Simulation summary

## Ge2Si (C2/c)
r2SCAN results
volume of the conventional unit cell (24 atoms): 523.5 Å³

## CdZn4O5 (R3m)
MACE-MPA-0 (machine-learned potential) results
unit cell volume (hexagonal axes): 397.2 Å³
number of atoms in the cell: 30
volume per atom: 13.24 Å³

## Cd2AsCl (P3m1)
PBEsol results
unit cell volume (4 atoms): 114.7 Å³

## B2 CoFe
PBEsol results
unit-cell volume: 21.95 Å³
number of formula units Z: 1

## TiNbWN3 (P3m1)
SevenNet-0 (machine-learned potential) results
unit cell volume: 62.34 Å³
number of formula units Z: 1

## La2CoCuC (P4/mmm)
PBEsol results
cell volume (5 atoms): 98.06 Å³

## PtNiSi (P4/nmm)
r2SCAN-L results
cell volume (6 atoms): 77.30 Å³
volume per atom: 12.88 Å³

## CaNiAl2 (Cmcm)
r2SCAN results
volume of the conventional unit cell (Z = 4): 297.9 Å³

## Ti2W3N6 (P63/mcm)
r2SCAN results
conventional cell volume (Z = 2): 227.0 Å³

## Ba3Gd2P4S16 (Pbcn)
PBE results
volume of the conventional unit cell: 2610 Å³
number of formula units Z: 4
volume per atom: 26.10 Å³

## Sc3GaO6 (R3)
PBEsol results
cell volume (hexagonal axes, 30 atoms): 331.7 Å³

## AgAl5Se4S4 (F-43m)
HSE06 results
volume of the conventional unit cell: 1127 Å³
number of formula units Z: 4

## Sr3WO6 (tristrontium tungstate) (Pnma)
r2SCAN+U results
cell volume (Z = 8): 1143 Å³

## Mn3GaN (manganese gallium nitride) (Pm-3m)
LDA results
cell volume V (Z = 1): 50.32 Å³

## Sn6SiO8 (F-43m)
r2SCAN results
unit cell volume: 1111 Å³
number of formula units Z: 4

## RuTe2 (ruthenium ditelluride) (Pa-3)
PET-OMat-S (machine-learned potential) results
volume of the conventional unit cell: 268.8 Å³
number of formula units Z: 4
volume per atom: 22.40 Å³